| formula | space group | theory | result |
|---|---|---|---|
| Cr2NbVO8 | Imm2 | r2SCAN+U | volume of the conventional unit cell 248.2 Å³; number of atoms in the cell 24 |
| La3Zn2Hg4 | C2/m | DFT-PBEsol | unit-cell volume 433.8 Å³; number of formula units Z 2 |
| Li2Mg12ScInS16 | P4/mmm | DFT-r2SCAN | conventional cell volume 569.0 Å³; number of atoms in the cell 32; volume per atom 17.78 Å³ |
| zinc-blende SrO | F-43m | r2SCAN-L | unit cell volume (8 atoms) 174.7 Å³ |